Calculations on LaRh2Sb2 [P4/nmm] with DFT-r2SCAN yield a Rh–Sb nearest-neighbor distance of 2.60 Å and a La–Rh nearest-neighbor distance of 3.45 Å. Calculations on AuSc$_{2}$Si [Amm2] with DFT-r2SCAN yield an Au–Si nearest-neighbor distance of 2.62 Å, a Sc–Si nearest-neighbor distance of 2.81 Å and a Sc–Au nearest-neighbor distance of 2.82 Å. With DFT-r2SCAN, we obtain for Al$_{2}$Zr$_{5}$Te$_{2}$ [Cmce] a d$_{NN}$(Al–Al) of 2.63 Å, a Zr–Al nearest-neighbor distance of 2.85 Å and a Zr–Te nearest-neighbor distance of 2.96 Å. Calculations on TiTlKF$_{6}$ [P312] with DFT-r2SCAN yield a Ti–F nearest-neighbor distance of 1.88 Å, a K–F nearest-neighbor distance of 2.60 Å and a Tl–F nearest-neighbor distance of 2.82 Å.